Q: What does DFT (r2SCAN) give for MgZnSe2 in Cm?
A: The volume of the unit cell is 587.0 Å³ and the number of formula units Z is 6.

Q: What does PET-OMAD-S (machine-learned potential) give for CsNa2BN2 in I4/mmm?
A: The volume of the conventional unit cell (Z = 2) is 197.4 Å³.

Task: estimate the PET-OMAD-S (machine-learned potential) result for NaS (sodium disulfide) in Cmce (remark: doubtful: it relaxed to a cell whose proportions differ from the given one's by over 8%).
Answer: cell volume (16 atoms) 353.9 Å³

Task: estimate the DFT (PBEsol) result for Ga₄PN₃ in P4̄3m.
Answer: unit-cell volume 106.6 Å³ and number of formula units Z 1

Q: What does SOGGA give for Mg4SnO5 in I4?
A: The cell volume is 228.0 Å³ and the number of atoms in the cell is 20.

Q: What does SevenNet-0 (machine-learned potential) give for PtTe in R3m?
A: The unit cell volume (hexagonal axes) is 419.5 Å³ and the number of formula units Z is 9.

Task: estimate the r²SCAN+rVV10 result for NaCuCl₃ in P1̄.
Answer: volume of the conventional unit cell 223.9 Å³, number of atoms in the cell 10 and volume per atom 22.39 Å³

Task: estimate the DFT (PBEsol) result for TiVSi₂ in P4/mmm.
Answer: unit cell volume (4 atoms) 60.00 Å³